1. CaYPt₂P₂ in P-3m1: r²SCAN electric field gradient Vzz at P -3.74 ×10²¹ V/m², ηQ(P) 0.00
2. CsScGeTe3 in P21/m: r²SCAN+rVV10 electric field gradient Vzz at Cs -6.70 ×10²¹ V/m², ηQ(Cs) 0.62, magnitude of the Cs quadrupole coupling constant 0.556 MHz, highest pure quadrupole resonance frequency of cesium 0.114 MHz, electric field gradient Vzz at Sc -0.69 ×10²¹ V/m², ηQ(Sc) 0.74
3. AgBi(SeO₄)₂ in I-4: r²SCAN electric field gradient Vzz at Ag 0.97 ×10²¹ V/m², ηQ(Ag) 0.00, electric field gradient Vzz at Bi 5.71 ×10²¹ V/m², ηQ(Bi) 0.00, magnitude of the Bi quadrupole coupling constant 58.2 MHz, highest pure quadrupole resonance frequency of bismuth 9.71 MHz
4. HfTiFe4 in P-3m1: r²SCAN electric field gradient Vzz at Hf 1.28 ×10²¹ V/m², ηQ(Hf) 0.00, magnitude of the Hf quadrupole coupling constant 104 MHz, highest pure quadrupole resonance frequency of hafnium 22.4 MHz, electric field gradient Vzz at Ti -0.55 ×10²¹ V/m², ηQ(Ti) 0.00
5. C₂H₁₀AlB₅N₂O₁₀ in Pc: r²SCAN+rVV10 electric field gradient Vzz at Al 1.69 ×10²¹ V/m², ηQ(Al) 0.17, magnitude of the Al quadrupole coupling constant 5.98 MHz, highest pure quadrupole resonance frequency of aluminum 1.78 MHz
6. In₄Sn₅Bi in P4/mmm: r²SCAN electric field gradient Vzz at Bi -5.52 ×10²¹ V/m², ηQ(Bi) 0.00, magnitude of the Bi quadrupole coupling constant 56.3 MHz, highest pure quadrupole resonance frequency of bismuth 9.38 MHz
7. LaTiTaGe₂ in I-4m2: r²SCAN electric field gradient Vzz at Ge 9.96 ×10²¹ V/m², ηQ(Ge) 0.10, magnitude of the Ge quadrupole coupling constant 47.2 MHz, highest pure quadrupole resonance frequency of germanium 7.86 MHz
8. La₂Ga₃Ge in Pmm2: r²SCAN electric field gradient Vzz at Ge -6.43 ×10²¹ V/m², ηQ(Ge) 0.23, magnitude of the Ge quadrupole coupling constant 30.5 MHz, highest pure quadrupole resonance frequency of germanium 5.05 MHz
9. Ca₃Ga₉Al₂ in Immm: r²SCAN electric field gradient Vzz at Al -0.89 ×10²¹ V/m², ηQ(Al) 0.81, magnitude of the Al quadrupole coupling constant 3.16 MHz, highest pure quadrupole resonance frequency of aluminum 0.862 MHz
10. Sr₈PdAg₂ in C2/m: r²SCAN electric field gradient Vzz at Pd -3.11 ×10²¹ V/m², ηQ(Pd) 0.66, magnitude of the Pd quadrupole coupling constant 49.6 MHz, highest pure quadrupole resonance frequency of palladium 13.9 MHz, electric field gradient Vzz at Ag -4.29 ×10²¹ V/m², ηQ(Ag) 0.33
11. Sr₆MgAg in I4/mmm: r²SCAN electric field gradient Vzz at Mg -0.05 ×10²¹ V/m², ηQ(Mg) 0.00, magnitude of the Mg quadrupole coupling constant 0.229 MHz, highest pure quadrupole resonance frequency of magnesium 0.069 MHz, electric field gradient Vzz at Ag 2.48 ×10²¹ V/m², ηQ(Ag) 0.00
12. Ta2RhS6 in C2/m: r²SCAN+rVV10 electric field gradient Vzz at Rh 11.6 ×10²¹ V/m², ηQ(Rh) 0.66, electric field gradient Vzz at Ta -11.1 ×10²¹ V/m², ηQ(Ta) 0.52, magnitude of the Ta quadrupole coupling constant 852 MHz, highest pure quadrupole resonance frequency of tantalum 177 MHz
13. RaAgAmTe3 in Cmcm: r²SCAN+rVV10 electric field gradient Vzz at Ag -1.69 ×10²¹ V/m², ηQ(Ag) 0.23, electric field gradient Vzz at Ra -2.83 ×10²¹ V/m², ηQ(Ra) 0.76
14. Ti₆CoAl₂ in P-62m: r²SCAN electric field gradient Vzz at Co 10.5 ×10²¹ V/m², ηQ(Co) 0.05, magnitude of the Co quadrupole coupling constant 106 MHz, highest pure quadrupole resonance frequency of cobalt 22.8 MHz, electric field gradient Vzz at Al 2.84 ×10²¹ V/m², ηQ(Al) 0.03
15. Sr₂CoPdAs₄ in Amm2: r²SCAN electric field gradient Vzz at Co -3.39 ×10²¹ V/m², ηQ(Co) 0.06, magnitude of the Co quadrupole coupling constant 34.4 MHz, highest pure quadrupole resonance frequency of cobalt 7.38 MHz
16. La2Mn2C3 in C2/m: r²SCAN electric field gradient Vzz at La 10.2 ×10²¹ V/m², ηQ(La) 0.72, magnitude of the La quadrupole coupling constant 51.0 MHz, highest pure quadrupole resonance frequency of lanthanum 10.3 MHz, electric field gradient Vzz at Mn -4.07 ×10²¹ V/m², ηQ(Mn) 0.51
17. LaSn2Te4 in Cmcm: r²SCAN+rVV10 electric field gradient Vzz at La 10.5 ×10²¹ V/m², ηQ(La) 0.51, magnitude of the La quadrupole coupling constant 52.2 MHz, highest pure quadrupole resonance frequency of lanthanum 10.9 MHz, electric field gradient Vzz at Sn -8.25 ×10²¹ V/m², ηQ(Sn) 0.20
18. Ba₂UO₄ in Pbam: r²SCAN+U electric field gradient Vzz at Ba -12.2 ×10²¹ V/m², ηQ(Ba) 0.12, magnitude of the Ba quadrupole coupling constant 69.4 MHz, highest pure quadrupole resonance frequency of barium 34.8 MHz
19. K₆Na₁₄MgTl₁₈ in Pm-3: r²SCAN electric field gradient Vzz at K -1.92 ×10²¹ V/m², ηQ(K) 0.21, magnitude of the K quadrupole coupling constant 2.79 MHz, highest pure quadrupole resonance frequency of potassium 1.41 MHz, electric field gradient Vzz at Mg 0.00 ×10²¹ V/m²
20. MnRu₂Zn in P4/mmm: r²SCAN electric field gradient Vzz at Mn 0.92 ×10²¹ V/m², ηQ(Mn) 0.00, magnitude of the Mn quadrupole coupling constant 7.31 MHz, highest pure quadrupole resonance frequency of manganese 2.19 MHz, electric field gradient Vzz at Ru -1.45 ×10²¹ V/m², ηQ(Ru) 0.00
21. SrCuGaGe₂ in I-4m2: r²SCAN electric field gradient Vzz at Sr 1.53 ×10²¹ V/m², ηQ(Sr) 0.00, magnitude of the Sr quadrupole coupling constant 11.3 MHz, highest pure quadrupole resonance frequency of strontium 1.88 MHz, electric field gradient Vzz at Cu -2.07 ×10²¹ V/m², ηQ(Cu) 0.00
22. Ti₆Pd₅Sn in Cmmm: r²SCAN electric field gradient Vzz at Sn -13.0 ×10²¹ V/m², ηQ(Sn) 0.06
23. Ba₂PdPt₃Bi₄ in P-4m2: r²SCAN+rVV10 electric field gradient Vzz at Ba 1.15 ×10²¹ V/m², ηQ(Ba) 0.94, magnitude of the Ba quadrupole coupling constant 6.54 MHz, highest pure quadrupole resonance frequency of barium 3.72 MHz, electric field gradient Vzz at Pd 0.86 ×10²¹ V/m², ηQ(Pd) 0.00
24. BaMgZnSn₂ in I-4m2: r²SCAN electric field gradient Vzz at Ba 5.02 ×10²¹ V/m², ηQ(Ba) 0.00, magnitude of the Ba quadrupole coupling constant 28.6 MHz, highest pure quadrupole resonance frequency of barium 14.3 MHz, electric field gradient Vzz at Mg -0.70 ×10²¹ V/m², ηQ(Mg) 0.00
25. Ca₂Pt₃Sn in R-3m: r²SCAN electric field gradient Vzz at Ca -0.15 ×10²¹ V/m², ηQ(Ca) 0.00, magnitude of the Ca quadrupole coupling constant 0.150 MHz, highest pure quadrupole resonance frequency of calcium 0.032 MHz, electric field gradient Vzz at Sn -1.86 ×10²¹ V/m², ηQ(Sn) 0.00
26. ZnCo₂Se₄ in Fd-3m: r²SCAN electric field gradient Vzz at Zn 0.00 ×10²¹ V/m², electric field gradient Vzz at Co -2.59 ×10²¹ V/m², ηQ(Co) 0.00, magnitude of the Co quadrupole coupling constant 26.3 MHz, highest pure quadrupole resonance frequency of cobalt 5.64 MHz, electric field gradient Vzz at Se 4.15 ×10²¹ V/m²
27. Zr₄RhIr₂ in R-3m: r²SCAN electric field gradient Vzz at Rh -0.34 ×10²¹ V/m², ηQ(Rh) 0.00
28. TiMnIrGa in I-4m2: r²SCAN electric field gradient Vzz at Ti -0.39 ×10²¹ V/m², ηQ(Ti) 0.96, magnitude of the Ti quadrupole coupling constant 2.35 MHz, highest pure quadrupole resonance frequency of titanium 0.454 MHz, ηQ(Mn) 0.00
29. HfNi₆Ga₆ in Immm: r²SCAN electric field gradient Vzz at Hf -12.0 ×10²¹ V/m², ηQ(Hf) 0.21, magnitude of the Hf quadrupole coupling constant 977 MHz, highest pure quadrupole resonance frequency of hafnium 209 MHz
30. Ba2GaAsP in Pmmn: r²SCAN+rVV10 electric field gradient Vzz at P 8.70 ×10²¹ V/m², ηQ(P) 0.27
31. Zr₅Sn₃Sb in P6₃/mcm: r²SCAN electric field gradient Vzz at Sn 7.45 ×10²¹ V/m², ηQ(Sn) 0.85, electric field gradient Vzz at Sb 24.4 ×10²¹ V/m², ηQ(Sb) 0.00, magnitude of the Sb quadrupole coupling constant 320 MHz, highest pure quadrupole resonance frequency of antimony 96.0 MHz
32. MgFeNpO₆ in P-31c: r²SCAN+U electric field gradient Vzz at Mg 0.46 ×10²¹ V/m², ηQ(Mg) 0.01, magnitude of the Mg quadrupole coupling constant 2.22 MHz, highest pure quadrupole resonance frequency of magnesium 0.665 MHz, electric field gradient Vzz at Fe 0.27 ×10²¹ V/m², ηQ(Fe) 0.04